Cl8CsK3Sn2 [P1]
functional: r²SCAN+rVV10
unit cell volume: 420.4 Å³
number of formula units Z: 1

Au2CoSn [F-43m]
functional: r2SCAN
volume of the conventional unit cell (Z = 4): 281.8 Å³

Hf2NTa [Cmmm]
functional: r²SCAN+SOC
unit cell volume (Z = 2): 129.3 Å³

lanthanum niobate (LaNbO4) [I41/a]
functional: r2SCAN
volume of the unit cell (24 atoms): 338.8 Å³

Rh2CdGe [P4/mmm]
functional: r2SCAN
unit cell volume: 60.32 Å³
number of formula units Z: 1
volume per atom: 15.08 Å³

Bi3O11Rh3 [P-1]
functional: r2SCAN
cell volume V: 213.5 Å³
number of atoms in the cell: 17
volume per atom: 12.56 Å³

AlGaPSb [Pmm2]
functional: PET-OMat-S (machine-learned potential)
cell volume (4 atoms): 100.8 Å³

Sc4Ru7As6 [Im-3m]
functional: r2SCAN
unit cell volume (34 atoms): 531.4 Å³

Hf2MnV3 [R-3m]
functional: MACE-MPA-0 (machine-learned potential)
unit cell volume (hexagonal axes): 282.3 Å³
number of atoms in the cell: 18
volume per atom: 15.68 Å³

magnesium hafnate (MgHfO3) [R-3]
functional: r²SCAN+rVV10
unit cell volume (hexagonal axes, 30 atoms): 339.9 Å³
volume per atom: 11.33 Å³

VMo7 [P4/mmm]
functional: HSE06
conventional cell volume: 120.8 Å³
number of atoms in the cell: 8
volume per atom: 15.10 Å³

plutonium diantimonide (PuSb2) [Cmce]
functional: PET-OMat-S (machine-learned potential)
cell volume: 658.7 Å³
number of atoms in the cell: 24

BeMg3S2Te2 [Cm]
functional: PBEsol
unit cell volume: 396.4 Å³
number of formula units Z: 2

NdP2Rh2 [P4/nmm]
functional: r2SCAN
unit cell volume: 164.9 Å³
number of formula units Z: 2

AsBe2P7 [P1]
functional: PBEsol
conventional cell volume: 170.7 Å³
number of formula units Z: 1

calcium stannate (CaSnO3) [R-3]
functional: rigid-ion Morse (force field)
cell volume V (hexagonal axes, Z = 6): 401.2 Å³

boron phosphide (BP) [P63/mmc]
functional: TM
unit cell volume (Z = 2): 39.71 Å³

AlAsInSb [P3m1]
functional: SevenNet-0 (machine-learned potential)
volume of the unit cell: 117.6 Å³
number of formula units Z: 1

ZnSnO3 [Pnma]
functional: rigid-ion Morse (force field)
conventional cell volume (Z = 4): 219.6 Å³

Nb4Ni3PdTa4 [I4mm]
functional: r2SCAN
conventional cell volume: 380.3 Å³
number of formula units Z: 2

Ag3O4Si [P-43n]
functional: r2SCAN
unit cell volume (16 atoms): 209.6 Å³
volume per atom: 13.10 Å³

SnO2 [P6222]
functional: SevenNet-0 (machine-learned potential)
volume of the conventional unit cell: 210.5 Å³
number of formula units Z: 3
volume per atom: 23.39 Å³

Ni11Sc3Si4 [P63/mmc]
functional: r2SCAN
unit-cell volume (36 atoms): 444.2 Å³

Ag6Ba2In [P-3m1]
functional: r²SCAN+D4+SOC
unit-cell volume: 221.0 Å³
number of formula units Z: 1